Computed values

Calculations on CuAgPS$_4$ [I$\bar{4}$] (-1.5% isotropic strain within the (001) plane) with r²SCAN yield a minimum optical phonon frequency ω$_{min}$ at the Γ point (imaginary modes negative) of 49.10 1/cm.

With PET-MAD-S 1.6 (machine-learned potential), we obtain for Ga$_3$In$_2$P$_4$Sb [R3m] (+1.6% equibiaxial strain in (0001), other strain components zero) a minimum optical phonon frequency ω$_{min}$ at the Γ point (imaginary modes negative) of 39.59 1/cm.

With r²SCAN, we obtain for Nb4Rh4Sn3Sb [P-43m] (+1% biaxial strain in the (111) plane, other dimensions held) a minimum optical phonon frequency ω$_{min}$ at the Γ point (imaginary modes negative) of 68.86 1/cm.

Calculations on In$_2$LuBa [P4/mmm] with PET-OMAD-S (machine-learned potential) yield a minimum optical phonon frequency ω$_{min}$ at the Γ point (imaginary modes negative) of 65.20 1/cm.

Calculations on PtTi$_3$ [Pm$\bar{3}$n] (+2% isotropic strain within the (111) plane) with PET-OMAD-S (machine-learned potential) yield a minimum optical phonon frequency ω$_{min}$ at the Γ point (imaginary modes negative) of 117.6 1/cm.

Calculations on YAuSe2 [R-3m] with GGA-PBEsol yield a minimum optical phonon frequency ω$_{min}$ at the Γ point (imaginary modes negative) of 50.49 1/cm, an average high-frequency dielectric constant of 7.026, a n$_∞$ (orientational average) of 2.651 and an optical birefringence (extraordinary minus ordinary) of 0.498.

Calculations on Sc3ZnN [Cmcm] with GGA-PBEsol yield a minimum optical phonon frequency ω$_{min}$ at the Γ point (imaginary modes negative) of 98.09 1/cm.

With HSE, we obtain for Au$_4$TiMg [Cmmm] a minimum optical phonon frequency ω$_{min}$ at the Γ point (imaginary modes negative) of 34.20 1/cm.

With r²SCAN, we obtain for Al$_7$P$_4$Sb$_3$ [R3m] (in the Ga$_7$P$_4$Sb$_3$ lattice) a minimum optical phonon frequency ω$_{min}$ at the Γ point (imaginary modes negative) of 37.12 1/cm.

With PET-OMat-S (machine-learned potential), we obtain for Ag2MgGeS2Te2 [Fmm2] a minimum optical phonon frequency ω$_{min}$ at the Γ point (imaginary modes negative) of 26.78 1/cm.

Calculations on In$_2$O$_3$ [C2/m] (-1.5% strain applied along the [100] axis) with GGA-PBEsol yield a minimum optical phonon frequency ω$_{min}$ at the Γ point (imaginary modes negative) of 61.00 1/cm.

With N12, we obtain for Ga$_2$In$_3$P$_4$Sb [R3m] (+1.6% equibiaxial strain in (0001), other strain components zero) a minimum optical phonon frequency ω$_{min}$ at the Γ point (imaginary modes negative) of 27.29 1/cm.

Calculations on La5SbP4 [Immm] with r²SCAN yield a minimum optical phonon frequency ω$_{min}$ at the Γ point (imaginary modes negative) of 63.54 1/cm.

Calculations on AuSrGe [P$\bar{6}$m2] with r²SCAN yield a minimum optical phonon frequency ω$_{min}$ at the Γ point (imaginary modes negative) of 91.12 1/cm.

With GGA-PBEsol, we obtain for AlGa$_4$In$_2$P$_7$ [Imm2] (+2% strain applied along the [100] axis) a minimum optical phonon frequency ω$_{min}$ at the Γ point (imaginary modes negative) of 50.92 1/cm.

Calculations on InZnPtBa [R3m] (-0.75% strain applied along the [0001] axis) with r²SCAN yield a minimum optical phonon frequency ω$_{min}$ at the Γ point (imaginary modes negative) of 61.23 1/cm.